| Crystal | Space group | Theory | Orbital moment μ_L of Mn for spins parallel to the c axis [μ_B] | Orbital moment μ_L of Tc for spins parallel to the c axis [μ_B] | m_orb(Mn) for M ∥ [1 −1 0] [μ_B] | m_orb(Tc) for M ∥ [1 −1 0] [μ_B] |
|---|---|---|---|---|---|---|
| BaMnTcO6 | P312 | r²SCAN with spin–orbit coupling | -0.016 | -0.010 | -0.021 | -0.052 |